Calculations on TiIrFeGe (I-4m2, tetragonal) with r2SCAN yield a volume of the conventional unit cell (Z = 2) of 106.3 Å³ and a volume per atom of 13.28 Å³.
Calculations on KDyS2 (R-3m, rhombohedral) with PBE yield a volume of the unit cell (hexagonal axes) of 315.9 Å³ and a number of formula units Z of 3.